Crystal  Symmetry  Case  Method  Remark  Result  measured
NaTa3O8  Ibam  point defect H_{i}  r2SCAN with HSE06 band edges  further charges may be stable  transition level above valence band (+1/-1) 4.13 eV; transition level below conduction band (+1/-1) 0.10 eV  -
CaScHfIr2  I-4m2  -  r2SCAN  -  field gradient Vzz (Ca) 1.10 ×10²¹ V/m²; field gradient's asymmetry (Ca) 0.00; quadrupole coupling size (Ca) 1.08 MHz; highest NQR line (Ca) 0.232 MHz; field gradient Vzz (Sc) 2.41 ×10²¹ V/m²; field gradient's asymmetry (Sc) 0.00  -
MgZn4SSe4  R3m  at 3 GPa  PBEsol+U  -  calculated band gap 1.74 eV  -
K3LiPa3S8  R-3m  -  r2SCAN+rVV10  -  energy above hull 76 meV/atom; cohesive energy 5.05 eV/atom; density 4.32 g/cm³  -
Mg2Pt4Zn3  C2/m  -  r2SCAN  -  interband ε2 (3 eV) 8.9; interband ε2 (5 eV) 6.6  -
C10H16CuIN4Se2  C2/c  -  r2SCAN+rVV10  -  energy above hull 183 meV/atom; cohesive energy 4.33 eV/atom; density 2.29 g/cm³; formation energy with spin-orbit coupling -0.076 eV/atom  -
Ba3In2Ge3  Cmcm  -  r2SCAN  -  interband ε2 (3 eV) 18; interband ε2 (5 eV) 5.1  -
AlB2-type uranium diboride (11-22)  -  -  r2SCAN  -  work function 2.91 eV  UB2 (P6/mmm): work function = 3.3 eV (extrapolated to 0 K from linear high-temperature dependence)